DFT results

According to HSE, a (110)-oriented TiAuCuIn surface (F4̄3m, cubic) (film 4.5 angstroms in thickness) has a density of electronic states g(E) within roughly 0.2 eV on either side of the Fermi level of 0.639 states/eV per atom.
At the HISS level, Mg₂CoZn₃ (R3̄m, rhombohedral) (strained +2.4% in shear between [112̄0] and [11̄00]) (remark: doubtful: the cells may be in different spin or electronic states, so their differences needn't come from the stated change) shows a density of electronic states g(E) within roughly 0.2 eV on either side of the Fermi level of 0.407 states/eV per atom, a strain energy per atom of 0.834 meV atom⁻¹ and a σ_shear of 1.090 GPa.
According to DFT-LDA, Ir₃Si₂ (P3̄m1, trigonal) (+2% isotropic strain within the (0001) plane) has a density of electronic states g(E) within roughly 0.2 eV on either side of the Fermi level of 0.204 states/eV per atom, a strain energy per atom of 12.40 meV atom⁻¹ and an average in-plane stress (tensile positive) of 7.312 GPa.
At the GGA-PBEsol level, InB₃P₄ (R3m, rhombohedral) (under 10 GPa) shows a density of electronic states g(E) within roughly 0.2 eV on either side of the Fermi level of 0.162 states/eV per atom.
At the DFT-LDA level, BaAl (Imma, orthorhombic) shows a density of electronic states g(E) within roughly 0.2 eV on either side of the Fermi level of 0.668 states/eV per atom and an average Fermi velocity of 4.719 10⁵ m/s.
At the r²SCAN level, MoCoAl2 (P4/mmm) (remark: not the ground state; doubtful) shows a density of electronic states g(E) within roughly 0.2 eV on either side of the Fermi level of 0.767 states/eV per atom and an average Fermi velocity of 3.081 10⁵ m/s.
At the GGA-PBEsol level, WInO4 (Cmmm) (+3% biaxial strain in the (001) plane) shows a density of electronic states g(E) within roughly 0.2 eV on either side of the Fermi level of 0.218 states/eV per atom, a strain energy per atom of 19.95 meV atom⁻¹ and an average in-plane stress (tensile positive) of 8.703 GPa.
According to r2SCAN+rVV10, Ti₂TaVN₂ (P4mm, tetragonal) (-1.5% isotropic strain within the (100) plane) has a density of electronic states g(E) within roughly 0.2 eV on either side of the Fermi level of 0.439 states/eV per atom, a strain energy per atom of 7.170 meV atom⁻¹ and an average in-plane stress (tensile positive) of -6.575 GPa.